Simulation summary

HeBa3In2O6 [I4/mmm] was studied in r2SCAN+rVV10, where its unit cell volume equals 383.3 Å³, its number of atoms in the cell equals 24 and its volume per atom equals 15.97 Å³.
Within r²SCAN, Ge10Sn3SiC2 [Cm] is found to have a unit cell volume (32 atoms) of 688.7 Å³.
NaAu2Zn3 [P6/mmm] was studied in r²SCAN, where its unit cell volume (Z = 1) equals 108.5 Å³ and its volume per atom equals 18.08 Å³.
Ca2InSbO6 [C2/m] was studied in HSE, where its unit cell volume (20 atoms) equals 252.1 Å³ and its volume per atom equals 12.60 Å³.
Zr2V12P7 [P-6] was studied in GGA-PBEsol, where its unit cell volume (21 atoms) equals 274.9 Å³ and its volume per atom equals 13.09 Å³.
Within revTPSS, Sr2RuRhGe2 [P-4m2] is found to have a unit cell volume of 134.3 Å³, a number of atoms in the cell of 6 and a volume per atom of 22.39 Å³.
Al4P3As [R3m] was studied in GGA-PBE, where its unit cell volume (hexagonal axes) equals 516.0 Å³, its number of formula units Z equals 3 and its volume per atom equals 21.50 Å³.
CaZr2Ir2 [I4/mmm] was studied in r²SCAN, where its unit cell volume equals 224.1 Å³, its number of formula units Z equals 2 and its volume per atom equals 22.41 Å³.
Within MS1, YInGe2O7 [C2] is found to have a unit cell volume of 297.7 Å³ and a number of formula units Z of 2.
Be4Zn4S7Se [P3m1] was studied in GGA-PBE, where its unit cell volume equals 283.1 Å³, its number of formula units Z equals 1 and its volume per atom equals 17.69 Å³.
Within LDA, InNiSe2 [P-6m2] is found to have a unit cell volume of 81.82 Å³, a number of atoms in the cell of 4 and a volume per atom of 20.45 Å³.
W2Mo2Ge3Si5 [Pm] was studied in PET-MAD-S 1.6 (machine-learned potential), where its unit cell volume (12 atoms) equals 167.3 Å³.
HfZrCu2Ga2 [P-6m2] was studied in MACE-MPA-0 (machine-learned potential), where its unit cell volume equals 196.5 Å³, its number of formula units Z equals 2 and its volume per atom equals 16.38 Å³.
Within r²SCAN, Sc2AsSb [Fd-3m] is found to have a unit cell volume of 1469 Å³ and a number of atoms in the cell of 64.
Li2Nb4O11 [R3c] was studied in HSE, where its unit cell volume (hexagonal axes, 102 atoms) equals 1218 Å³ and its volume per atom equals 11.94 Å³.
ScSbSeTe2 [R3m] was studied in PBE+D3(BJ), where its unit cell volume (hexagonal axes) equals 416.2 Å³ and its number of atoms in the cell equals 15.